orthorhombic Cu$_{2}$NiSc$_{3}$ (space group Cmmm) was studied in PBEsol, where its unit-cell volume (Z = 2) equals 192.9 Å³.
rhombohedral ULaSe$_{2}$ (space group R-3m) was studied in r2SCAN, where its unit-cell volume (hexagonal axes) equals 326.5 Å³, its number of formula units Z equals 3 and its volume per atom equals 27.21 Å³.
orthorhombic ZnMgCu$_{4}$Au$_{2}$ (space group C222) was studied in PET-MAD-S 1.6 (machine-learned potential), where its unit-cell volume (16 atoms) equals 223.3 Å³ and its volume per atom equals 13.96 Å³.
La4SiGeS2 (space group I-4m2) was studied in LDA, where its unit-cell volume equals 421.0 Å³, its number of formula units Z equals 2 and its volume per atom equals 26.31 Å³.
2H-molybdenum ditelluride (space group P6$_{3}$/mmc) was studied in r2SCAN+rVV10, where its unit-cell volume (Z = 2) equals 154.7 Å³.
Within PBEsol, Ni9Pd2B10 (space group C2/m) is found to have a unit-cell volume of 705.6 Å³ and a number of atoms in the cell of 84.
cubic InHf$_{3}$N$_{4}$ (space group Pm-3m) was studied in MACE-MPA-0 (machine-learned potential), where its unit-cell volume equals 95.58 Å³, its number of atoms in the cell equals 8 and its volume per atom equals 11.95 Å³.
tetragonal RhIrTi$_{4}$ (space group P4/mmm) was studied in r2SCAN-L, where its unit-cell volume (6 atoms) equals 92.13 Å³.
trigonal PbCs$_{2}$GeBr$_{6}$ (space group P-3m1) was studied in r2SCAN+rVV10, where its unit-cell volume equals 366.1 Å³ and its number of atoms in the cell equals 10.
Within MACE-MPA-0 (machine-learned potential), trigonal VNb$_{2}$Ta$_{3}$N$_{6}$ (space group P3) is found to have a unit-cell volume of 133.0 Å³ and a number of formula units Z of 1.
Within r2SCAN, tetragonal Ag$_{5}$Y$_{4}$Sr (space group P4/mmm) is found to have a unit-cell volume (10 atoms) of 248.3 Å³.
orthorhombic PtNa$_{2}$Se$_{2}$ (space group Cmc2$_{1}$) was studied in HSE06, where its unit-cell volume (20 atoms) equals 455.2 Å³ and its volume per atom equals 22.76 Å³.